Calculated properties

Formula & Space group & Functional & Result \\
\hline
NdCu₂Si₂ (neodymium copper silicide) & I4/mmm & r2SCAN & mean Bader charge (Nd) 1.53 e; mean Bader charge (Cu) -0.30 e; mean Bader charge (Si) -0.47 e \\
PdRhTe4 & P2/m & r²SCAN+rVV10 & mean Bader charge (Pd) -0.18 e; mean Bader charge (Rh) -0.20 e; mean Bader charge (Te) 0.09 e \\
LiBa₂GaO₄ (lithium barium gallium oxide) & P2₁/m & r2SCAN & mean Bader charge (Li) 0.89 e; mean Bader charge (Ba) 1.54 e; mean Bader charge (Ga) 1.80 e; mean Bader charge (O) -1.44 e \\
Ba₃Au₃Sn intermetallic & C2/m & r2SCAN & mean Bader charge (Ba) 1.23 e; mean Bader charge (Au) -1.17 e; mean Bader charge (Sn) -0.18 e \\